{"formula": "Co4Ag3", "sg": "R-3m, no. 166", "xc": "PBEsol+DMFT", "largest lasting moment of a d shell in the paramagnet [μB]": 1.083, "largest instantaneous moment of a d shell [μB]": 1.710, "mass enhancement of the quasiparticles": 2.943}